Computed values

Q: What does r²SCAN give for HfTaSe4 (P3m1) (remark: the magnetic order is undecided)?
A: The magnetic moment is 0.13 μB per atom.

Task: estimate the r²SCAN result for MoCr3 (Cmcm).
Answer: magnetic moment 0.03 μB per atom

Task: estimate the r2SCAN+rVV10 result for potassium chromium neptunium sulfide (K3CrNp3S8) (R-3m).
Answer: magnetic moment 0.93 μB per atom

Task: estimate the r²SCAN result for the Ti-Nb compound Ti3Nb (I4/mmm).
Answer: magnetic moment 0.24 μB per atom

Q: What does HSE give for Y2WN4 (Pnma)?
A: The magnetic moment is 0.00 μB per atom.

Task: estimate the r²SCAN result for lanthanum scandium aluminum oxide (La3Sc2Al3O12) (Ia-3d).
Answer: magnetic moment 0.00 μB per atom

Q: What does WC give for cesium scandium manganese iodide (CsScMnI6) (P312) (+1.5% biaxial strain in the (0001) plane)?
A: The magnetic moment is 0.56 μB per atom.

Task: estimate the r²SCAN result for La31SnO32Se8S16 (Pmm2).
Answer: magnetic moment 0.00 μB per atom

Task: estimate the r²SCAN result for lithium protactinium sulfide (Li4Pa3S8) (C2).
Answer: magnetic moment 0.00 μB per atom

Task: estimate the GGA-PBEsol result for the Pt-In-Pb compound Pt2In3Pb (Pn-3m).
Answer: magnetic moment 0.00 μB per atom

Q: What does HSE06+D3 give for β-germanium disulfide (P21/c)?
A: The magnetic moment is 0.00 μB per atom.

Q: What does r2SCAN+U give for ZnMnIn2O6 (R3)?
A: The magnetic moment is 0.30 μB per atom.

Task: estimate the r²SCAN result for strontium rhodium zirconium oxide (Sr2RhZrO6) (C2/m).
Answer: magnetic moment 0.10 μB per atom

Task: estimate the r²SCAN result for Sr2EuMoO6 (C2/m).
Answer: magnetic moment 0.70 μB per atom

Q: What does r²SCAN give for scandium tin telluride (Sc4SnTe4) (C2/m)?
A: The magnetic moment is 0.00 μB per atom.

Q: What does r²SCAN give for the (001) surface plane of Ti-Nb-Zn compound Ti5NbZn6 (Immm) (11.9 Å film)?
A: The magnetic moment is 0.37 μB per atom.

Q: What does r²SCAN give for gadolinium gallium oxide (Gd3GaO6) (Cmc21)?
A: The magnetic moment is 0.00 μB per atom.

Q: What does PBEsol+SOC give for the U-Pt compound UPt (Cmcm) (remark: doubtful: a label or description may not fit the structure that was computed)?
A: The magnetic moment is 0.24 μB per atom.
In the lab, it shows a saturation moment per atom of 0.1 μB (CrB type, approximate, magnetization).

Task: estimate the r²SCAN result for Hf7ZrO16 (P-1).
Answer: magnetic moment 0.00 μB per atom

Task: estimate the GGA-PBEsol result for Fe2WCSn (P4/mmm) (+2% biaxial strain in the (001) plane, other dimensions held).
Answer: magnetic moment 0.73 μB per atom

Task: estimate the r²SCAN result for VSe (P63/mmc) (-1.2% biaxial strain in the (10-10) plane) (remark: not the ground state).
Answer: magnetic moment 1.49 μB per atom

Q: What does GGA-PBEsol give for Sr2Cu2NiO2Se2 (I4/mmm)?
A: The magnetic moment is 0.02 μB per atom.

Q: What does r2SCAN+rVV10 give for potassium mercury neptunium sulfide (K2HgNpS4) (P2/m)?
A: The magnetic moment is 0.38 μB per atom.

Task: estimate the r²SCAN result for cesium thorium telluride (CsTh2Te3) (P4/mmm) (remark: the magnetic order is undecided).
Answer: magnetic moment 0.11 μB per atom

Q: What does r2SCAN+rVV10 give for strontium calcium arsenide (Sr2CaAs2) (I-42d)?
A: The magnetic moment is 0.00 μB per atom.

Q: What does r2SCAN+rVV10 give for Co3Al2 (R-3m)?
A: The magnetic moment is 0.70 μB per atom.

Task: estimate the r²SCAN result for zirconium titanium zinc nitride (ZrTi2ZnN) (P4/mmm).
Answer: magnetic moment 0.20 μB per atom

Task: estimate the r2SCAN+U result for MgMn2Sb4O12 (P1).
Answer: magnetic moment 0.00 μB per atom

Q: What does r²SCAN give for the Cu-Ga compound CuGa3 (Immm)?
A: The magnetic moment is 0.00 μB per atom.

Q: What does revPBE+D3 give for ytterbium nickel phosphide (Yb2Ni12P7) (P-6)?
A: The magnetic moment is 0.00 μB per atom.

Q: What does r²SCAN give for copper gallium germanide (Cu2GaGe) (R-3m)?
A: The magnetic moment is 0.00 μB per atom.

Q: What does r²SCAN give for barium ruthenium iridium oxide (BaRuIrO6) (P312)?
A: The magnetic moment is 0.00 μB per atom.